δ-AlO2H (Pmn2_1), at 300 K by r²SCAN → median free path ℓ of the phonons that carry heat 25 nm, v_median of heat-carrying phonons 5.5 km/s, median lifetime of heat-carrying phonons 4.5 ps
Zn3YCa2 (P4/mmm) by r²SCAN → 450 nm reflectance 51 %, 550 nm reflectance 50 %, 633 nm reflectance 51 %, 650 nm reflectance 51 %
Ca2LiSiN3 (P2_1/c), conduction electrons by HSE06 + spin-orbit coupling → 900 K Seebeck coefficient when doped to 1e+18 carriers per cubic centimeter -702 μV K⁻¹, 900 K Seebeck coefficient when doped to 1e+19 carriers per cubic centimeter -504 μV K⁻¹, 900 K Seebeck coefficient when doped to 1e+20 carriers per cubic centimeter -312 μV K⁻¹, 900 K Seebeck coefficient when doped to 1e+21 carriers per cubic centimeter -143 μV K⁻¹
Ga5Ni3Ba2 (Ibam) by r²SCAN → imaginary part of the dielectric constant due to interband transitions at 0.5 eV 79, imaginary part of the dielectric constant due to interband transitions at 0.75 eV 50, imaginary part of the dielectric constant due to interband transitions at 1 eV 32, imaginary part of the dielectric constant due to interband transitions at 1.25 eV 27, imaginary part of the dielectric constant due to interband transitions at 1.5 eV 20, imaginary part of the dielectric constant due to interband transitions at 2 eV 13
D019 GaMn3 by r²SCAN → net spin moment 1.0 μB per atom; vs measured: saturation moment per atom 0.015 μB (Ni3Sn type (D0_19), 0 K, from saturation magnetization)
CoYLa2 (Pnma) by r²SCAN → E_form 0.0 eV per atom
Sn2Al3PtY3 (P-62m) by r²SCAN → bare intraband plasma frequency ħω_p 3.30 eV, minimum unscreened plasma energy over polarizations 2.73 eV, lowest plasmon energy 14.37 eV, fraction of incident sunlight absorbed by an opaque specimen 50 %, fraction of daylight transmitted by a 10-nm-thick film 21 %, hyperbolic bandwidth 0.00 eV
MnTl2RbBr6 (P1) by r²SCAN+U+rVV10 → absolute difference between majority- and minority-spin VBM energies 0.07 eV, opposite-spin CBM relative to the overall CBM 2.79 eV
rutile TiO2 (P4_2/mnm), Na dopant on a Ti site, in the growth that favours it most by r²SCAN with HSE06 band edges (remark: further charges may be stable) → formation energy E_f of the defect with charge +1 for a Fermi level at the top of the valence band 4.82 eV, formation energy E_f of the defect with charge 0 for a Fermi level at the top of the valence band 5.46 eV, formation energy E_f of the defect with charge -1 for a Fermi level at the top of the valence band 6.49 eV, formation energy E_f of the defect with charge -3 for a Fermi level at the top of the valence band 6.99 eV
MgSb2Te4 (R-3m) by r²SCAN+rVV10 → mass-specific isochoric heat capacity at 298 K 0.219 J g⁻¹ K⁻¹
Sc2CuSe4 (Fd-3m) by r²SCAN (remark: metallic, and in good metals electrons carry most of the heat) → B/G 3.04, speed of sound (longitudinal) 4.52 km/s, shear wave velocity 2.16 km/s, average sound velocity 2.43 km/s, Debye temperature θD 255 K, κ_min 0.61 W m-1 K-1
Zn3Se2O (Cmc2_1) by PET-MAD-S 1.6+D3(BJ) (machine-learned potential) → average volume per atom 18 Å³/atom